Calculations on monoclinic ordered PbSn2S2Te0.5Se0.5 (Cm) (superlattice period 2 + 2) with r²SCAN yield an avg. distance from Se to its 6 NNs of 3.058 Å and an avg. distance from Te to its 6 NNs of 3.155 Å.